Formula, Symmetry, Functional, Result
Ge2PN3, P2_1, MACE-MPA-0 (machine-learned potential), volume of the unit cell 160.4 Å³; number of atoms in the cell 12
Zn2SnSiO6, R3, HISS, unit cell volume (hexagonal axes) 287.9 Å³; number of formula units Z 3
YbAs, Fm-3m, revTPSS, unit cell volume 187.4 Å³; number of formula units Z 4; volume per atom 23.43 Å³
LiAgCuPS4, Aem2, PBEsol, unit cell volume (Z = 4) 605.1 Å³